First-principles data

- BaSrYWO6 (P-1): r²SCAN (remark: not an altermagnet) current spin polarization along the optimal direction 0.00 %, maximal altermagnetic spin-splitting energy 0.00 eV, average AM spin splitting 0.000 eV
- Mn4Fe4F25 (manganese iron fluoride) (P1): r2SCAN+U current spin polarization along the optimal direction 0.00 %, maximal altermagnetic spin-splitting energy 0.00 eV, average AM spin splitting 0.000 eV